| Crystal | Symmetry | System | Theory | Result |
|---|---|---|---|---|
| Ga8Ge2O15 | C2/m | (10-1) surface | r2SCAN meta-GGA | surface formation energy 0.5 J m⁻² |
| monoclinic Gd₄TiO₄Se₄ | #12 | - | r2SCAN meta-GGA | shortest Ti–O distance 1.90 Å; shortest Gd–O distance 2.25 Å; shortest Ti–Se distance 2.64 Å; shortest Gd–Se distance 3.04 Å |